First-principles data

Co3MnC (Pm-3m) was studied in DFT (r2SCAN), where its unit cell volume (5 atoms) equals 52.70 Å³.
Within optB88-vdW, CdGeS2 (I4/mcm) is found to have a volume of the unit cell of 422.1 Å³, a number of formula units Z of 4 and a volume per atom of 26.38 Å³.
Within DFT-PBEsol, Au2Y3 (P4/mbm) is found to have a unit cell volume of 243.7 Å³ and a number of atoms in the cell of 10.
GeSi2O6 (P4/mmm) was studied in DFT (r2SCAN), where its unit cell volume (72 atoms) equals 1772 Å³ and its volume per atom equals 24.61 Å³.